ytterbium telluride (YbTe) (Fm-3m) was studied in HSE06, where its computed least direct gap equals 1.40 eV, its computed band gap with spin-orbit coupling equals 0.61 eV and its computed least direct gap with spin-orbit coupling equals 0.82 eV. Experimentally, it has a band gap of 1.8 eV (rock salt).

pyrite-type ruthenium diselenide was studied in r²SCANh, where its computed least direct gap equals 1.47 eV and its density equals 8.17 g/cm³. In the lab, RuSe2 (Pa-3) shows a density of 8.25 g/cm³ (pyrite).

Within HSE06, TbSnO3Cl (C2/m) (remark: 4f levels left out) is found to have a computed least direct gap of 5.02 eV and a computed band gap with spin-orbit coupling of 4.96 eV.

CdSb6S8I4 (P-1) was studied in HSE06, where its computed least direct gap equals 2.25 eV, its computed band gap with spin-orbit coupling equals 2.00 eV and its computed least direct gap with spin-orbit coupling equals 2.08 eV.

Within HSE06, silver rhodium fluoride (Ag4RhF7) (C2/m) is found to have a computed least direct gap of 2.07 eV and a computed band gap with spin-orbit coupling of 1.93 eV.

Within G0W0 from HSE06, cristobalite-like boron phosphate (at the r2SCAN geometry) is found to have a computed least direct gap of 11.95 eV.

niobium molybdenum telluride (Nb2MoTe4) (P63/m) was studied in r²SCAN+rVV10, where its computed least direct gap equals 0.49 eV.

Na2In2GeSe6 (Cc) (using the r2SCAN-rVV10 relaxed structure) was studied in DD-RSH-CAM with spin-orbit coupling, where its computed least direct gap equals 2.98 eV. When it is measured, the band gap is 2.47 eV (monoclinic).